Computed values

Sb vacancy in Ba4RhSbO8 (Cmmm) was studied in DD-RSH-CAM (remark: further charges may be stable), where its (−/5−) charge transition level above the VBM equals 2.28 eV and its (−/5−) charge transition level below the CBM equals 1.09 eV.

Within r²SCAN+rVV10 with HSE06 band edges, O-site N (N_O) in paralaurionite (lead hydroxychloride) is found to have a (2+/+) charge transition level above the VBM of 0.94 eV, a (2+/+) charge transition level below the CBM of 2.85 eV, a (+/0) charge transition level above the VBM of 1.10 eV, a (+/0) charge transition level below the CBM of 2.68 eV, a (0/−) charge transition level above the VBM of 1.14 eV and a (0/−) charge transition level below the CBM of 2.65 eV.

Within r2SCAN, Hf-site Ta next to Hf-site La (Ta_Hf–La_Hf) in ordered Hf₀.₅Zr₀.₅O₂ (No. 7) (ordered arrangement of the alloy atoms) (remark: some electrons of La_Hf–Ta_Hf(-4) may be the host's own; some electrons of La_Hf–Ta_Hf(-5) may be the host's own; La_Hf–Ta_Hf(-5) may not be converged) is found to have a (4−/5−) charge transition level above the VBM of 4.50 eV.

Within PBE0, Y on La's site next to a vacancy of La in hexagonal La2O3 (P-3m1) (remark: the host may rearrange around Y_La–v_La(-1)) is found to have a (−/3−) charge transition level above the VBM of 2.09 eV.

A vacant Ba site (Va_Ba) in cubic barium fluoride (No. 225) was studied in r²SCAN with HSE06 band edges (remark: further charges may be stable), where its (−/2−) charge transition level above the VBM equals 2.99 eV and its (−/2−) charge transition level below the CBM equals 5.78 eV.

Within DD-RSH-CAM, Rb-site K in Mg3Rb4H10 (Cmce) (site (0, 0.04, 0.36), multiplicity 8, Wyckoff letter f) is found to have a (2+/0) charge transition level above the VBM of 2.46 eV and a (2+/0) charge transition level below the CBM of 3.60 eV.

Within r²SCAN with HSE06 band edges, La vacancy in LaZn3As3 (Pnma) is found to have a (0/−) charge transition level above the VBM of 0.01 eV, a (0/−) charge transition level below the CBM of 0.44 eV, a (−/2−) charge transition level above the VBM of 0.03 eV, a (−/2−) charge transition level below the CBM of 0.42 eV, a (2−/3−) charge transition level above the VBM of 0.06 eV and a (2−/3−) charge transition level below the CBM of 0.38 eV.

Within r²SCAN with HSE06 band edges, Sb-site O (O_Sb) in Zr₂Pt₂GaSb (No. 122) (remark: further charges may be stable) is found to have a (0/−) charge transition level above the VBM of 0.41 eV, a (0/−) charge transition level below the CBM of 0.99 eV, a (−/2−) charge transition level above the VBM of 0.99 eV, a (−/2−) charge transition level below the CBM of 0.41 eV, a (2−/3−) charge transition level above the VBM of 1.13 eV and a (2−/3−) charge transition level below the CBM of 0.27 eV.

O-site Cl (Cl_O) in Ra₂In₂O₅ (No. 46) (on the 8c site with fractional coordinates (0.14, 0.05, 0.48)) was studied in HSE06, where its (+/0) charge transition level above the VBM equals 1.87 eV and its (+/0) charge transition level below the CBM equals 0.01 eV.

Within r²SCAN with HSE06 band edges, Ti-site Al (Al_Ti) in Rb₂Cu₂TiS₄ (No. 132) (remark: further charges may be stable) is found to have a (0/−) charge transition level above the VBM of 0.90 eV and a (0/−) charge transition level below the CBM of 1.73 eV.

A substitutional B impurity (B_Si) in diamond cubic silicon (No. 227) was studied in r²SCAN with HSE06 band edges, where its (0/−) charge transition level above the VBM equals 0.05 eV and its (0/−) charge transition level below the CBM equals 1.09 eV. In the lab, Si (Fd-3m) shows a defect level above the valence band of 0.045 eV (for B, shallow acceptor). In the lab, Si (diamond, Fd-3m) shows a defect level above the valence band of 0.045 eV (for B, acceptor).

Al-site Si (Si_Al) in CuAu-I In₀.₅Al₀.₅As was studied in DD-RSH-CAM, where its (+/0) charge transition level above the VBM equals 1.68 eV and its (+/0) charge transition level below the CBM equals 0.00 eV.

La-site Mg (Mg_La) in La₂SnS₅ (No. 55) was studied in r²SCAN with HSE06 band edges, where its (0/−) charge transition level above the VBM equals 0.01 eV and its (0/−) charge transition level below the CBM equals 0.58 eV.

Within HSE06, O-site Cl (Cl_O) in alpha-hafnium tungstate (4a (0.48, 0.48, 0.48)) is found to have a (+/0) charge transition level above the VBM of 3.79 eV and a (+/0) charge transition level below the CBM of 1.65 eV.

A vacant O site (Va_O) in CaCu₂O₄ (No. 88) was studied in HSE06 (remark: further charges may be stable), where its (2+/+) charge transition level above the VBM equals 0.02 eV, its (2+/+) charge transition level below the CBM equals 2.25 eV, its (+/0) charge transition level above the VBM equals 2.12 eV and its (+/0) charge transition level below the CBM equals 0.15 eV.

Si-site Nb (Nb_Si) in CdSiAsP (No. 24) was studied in DD-RSH-CAM, where its (+/0) charge transition level above the VBM equals 0.61 eV, its (+/0) charge transition level below the CBM equals 1.23 eV, its (0/−) charge transition level above the VBM equals 1.42 eV and its (0/−) charge transition level below the CBM equals 0.42 eV.

Cl on O's site in CaBr2·6H2O (P321) (site 3e at 0.3 0 0) was studied in r²SCAN+rVV10 with HSE06 band edges, where its (+/−) charge transition level above the VBM equals 1.99 eV and its (+/−) charge transition level below the CBM equals 3.38 eV.

The Se self-interstitial (Seᵢ) in Al₂TeSe₂ (No. 109) was studied in r²SCAN+rVV10 with HSE06 band edges, where its (+/0) charge transition level above the VBM equals 0.34 eV, its (+/0) charge transition level below the CBM equals 2.94 eV, its (−/2−) charge transition level above the VBM equals 2.59 eV and its (−/2−) charge transition level below the CBM equals 0.69 eV.

Within r²SCAN with HSE06 band edges, O-site N (N_O) in Li₈Nb₂O₉ (No. 2) (2i Wyckoff site with reduced coordinates (0.1, 0.38, 0.66)) (remark: further charges may be stable) is found to have a (3+/2+) charge transition level above the VBM of 1.15 eV, a (3+/2+) charge transition level below the CBM of 3.79 eV, a (2+/0) charge transition level above the VBM of 1.86 eV, a (2+/0) charge transition level below the CBM of 3.08 eV, a (0/−) charge transition level above the VBM of 2.00 eV and a (0/−) charge transition level below the CBM of 2.94 eV.

Within HSE06, Mg on Ag's site in AgMg2GaS4 (I-42m) (remark: further charges may be stable) is found to have a (+/0) charge transition level above the VBM of 3.20 eV and a (+/0) charge transition level below the CBM of 0.06 eV.

Within HSE06, an Ag interstitial defect (Agᵢ) in a-LaAlO (atomic ratio La:Al:O = 20:20:60) (average over sites) (remark: this method failed its lab check; a learned potential made the glass) is found to have a (0/−) charge transition level above the VBM of 3.69 eV, a (0/−) charge transition level below the CBM of 1.58 eV, a (+/−) charge transition level above the VBM of 3.89 eV and a (+/−) charge transition level below the CBM of 1.38 eV.

O-site F (F_O) in silver sulfite (Ag₂SO₃) (No. 14) (atomic position 4e: 0.35, 0.22, 0.78) was studied in DD-RSH-CAM (remark: further charges may be stable), where its (+/−) charge transition level above the VBM equals 2.93 eV and its (+/−) charge transition level below the CBM equals 1.79 eV.

A vacant O site (Va_O) in magnesium metastannate (MgSnO₃) (No. 161) was studied in r²SCAN with HSE06 band edges (remark: further charges may be stable), where its (2+/+) charge transition level above the VBM equals 2.59 eV, its (2+/+) charge transition level below the CBM equals 1.56 eV, its (+/0) charge transition level above the VBM equals 2.86 eV and its (+/0) charge transition level below the CBM equals 1.28 eV.

Within HSE06, V on Bi's site in BiVO4 (Pbcn) is found to have a (−/2−) charge transition level above the VBM of 3.61 eV and a (−/2−) charge transition level below the CBM of 0.12 eV.